[MACE-MPA-0 (machine-learned potential)] WCu5 [R32]: conventional cell volume (hexagonal axes, Z = 3) = 227.5 Å³